DFT results

r²SCAN+rVV10 predicts that CdMnI₄ (space group C2/m, #12) has a ΔE_f of -0.76 eV per atom.